Computed values

orthorhombic LuPaPt2 [No. 38]; r2SCAN; enthalpy of formation -1.23 eV/atom
triclinic KNbB2O6 [No. 1]; r2SCAN+rVV10; enthalpy of formation -2.70 eV/atom
hexagonal Mn2Ni3Ge3 [No. 193], spin polarization neglected; r2SCAN; enthalpy of formation 0.01 eV/atom
orthorhombic HCN (hydrocyanic acid) [No. 44]; optB86b-vdW; enthalpy of formation 0.31 eV/atom